crystal & space group & system & method & remark & electronic heat capacity coefficient γ [mJ/(mol K²)] & lab value \\
\hline
NbMoB4 & P6/mmm & 1 + 1 superlattice & PBEsol+DMFT & - & 6.384 & - \\
ScTiCo$_{2}$ & No. 139 & - & PBEsol+DMFT & - & 19.064 & - \\
BaPbHfNbO$_{6}$ & No. 119 & - & PBEsol+DMFT & - & 13.91 & - \\
ZrNbMn$_{2}$ & No. 123 & - & PBEsol+DMFT & - & 13.436 & - \\
HfCoNiGa(110) surface & No. 216 & slab thickness = 4.2 Å & PBEsol+DMFT & - & 8.780 & - \\
Ru$_{2}$Ir$_{2}$Co & No. 160 & - & PBEsol+DMFT & - & 22.860 & - \\
Ta$_{2}$Nb$_{2}$C$_{3}$ & No. 12 & - & PBEsol+DMFT & - & 6.580 & - \\
TlFeSe2 & C2/m & -1% uniaxial strain along [010] & PBEsol+DMFT & not the ground state & 10.448 & - \\
A15 Nb3Si & Pm-3n & +2.4% biaxial strain in the (111) plane & PBEsol+DMFT & - & 13.960 & unstrained Nb3Si (A15, Pm-3n): Sommerfeld coefficient 24 mJ/(mol K²) \\
VRuIrGa(110) surface & No. 216 & slab thickness = 8.5 Å & PBEsol+DMFT & - & 10.640 & - \\
Ni$_{2}$CuIn$_{2}$ & No. 164 & - & PBEsol+DMFT & - & 8.430 & - \\
V$_{3}$MoS$_{5}$Se$_{3}$ & No. 156 & - & PBEsol+DMFT & - & 40.78 & - \\
Ni$_{5}$Au$_{4}$ & No. 139 & - & PBEsol+DMFT & - & 100.44 & - \\
NiAs-type CoS(10$\bar{1}$0) surface & - & slab thickness = 8.6 Å & PBEsol+DMFT & - & 7.058 & - \\
LaCoIr & No. 74 & pressure: 20 GPa & PBEsol+DMFT & - & 6.489 & - \\
V$_{4}$N & No. 221 & in the unit cell of Mn$_{4}$N & PBEsol+DMFT & - & 14.910 & - \\
Ba$_{2}$NiZn$_{3}$Si$_{2}$ & No. 156 & - & PBEsol+DMFT & - & 8.112 & - \\
TiMoCo$_{6}$ & No. 25 & - & PBEsol+DMFT & - & 67.192 & - \\
CoCuAl$_{4}$ & No. 166 & in the unit cell of PtCuAl$_{4}$ & PBEsol+DMFT & - & 7.932 & - \\
Al$_{2}$Fe$_{3}$Ge & No. 166 & - & PBEsol+DMFT & not the ground state & 110.22 & - \\
Zr2Ti2B3 & C2/m & - & PBEsol+DMFT & - & 19.516 & - \\
Ti$_{2}$Ag$_{2}$C & No. 166 & - & PBEsol+DMFT & - & 6.645 & - \\
TiIrO$_{4}$ & No. 65 & - & PBEsol+DMFT & - & 7.680 & - \\
Al$_{3}$Ni$_{2}$ & No. 71 & -2% (100) biaxial strain & PBEsol+DMFT & - & 5.200 & - \\
AuNi$_{5}$ & No. 12 & pressure: 16 GPa & PBEsol+DMFT & - & 102.78 & - \\
RhNi$_{2}$Zn$_{3}$ & No. 123 & - & PBEsol+DMFT & - & 5.574 & - \\
ZrTiNSe & No. 160 & in the unit cell of ZrTiCSe & PBEsol+DMFT & - & 6.392 & - \\
CaPd$_{3}$Au$_{2}$ & No. 191 & - & PBEsol+DMFT & - & 5.568 & - \\
VSi$_{2}$C$_{3}$ & No. 156 & - & PBEsol+DMFT & - & 10.572 & - \\
PtPd$_{2}$ & No. 164 & +2% (0001) biaxial strain & PBEsol+DMFT & - & 11.958 & - \\
CoNiAgAl$_{3}$ & No. 99 & - & PBEsol+DMFT & - & 12.192 & - \\
CrIr$_{5}$ & - & film, in (10$\bar{1}$0) orientation,, ~12 Å thick ({11-20} of the parent hexagonal lattice), outermost Ir replaced by Co & PBEsol+DMFT & - & 87.42 & - \\